DFT-PBEsol run on cubic SnPdPo in P213 finished: unit cell volume (12 atoms) = 291.2 Å³, volume per atom = 24.27 Å³